Al₄CoRu₃ [Im3̄m]; PBEsol; cell volume (Z = 2) 204.5 Å³; volume per atom 12.78 Å³
HfPt₂Zn [P4/mmm]; r2SCAN+SOC; cell volume 64.20 Å³; number of atoms in the cell 4
GaIr [P6₃/mmc]; PET-OMAD-S (machine-learned potential); volume of the conventional unit cell 62.69 Å³; number of atoms in the cell 4
AlCLuO [R3̄m]; r2SCAN; volume of the conventional unit cell (hexagonal axes) 304.6 Å³; number of atoms in the cell 24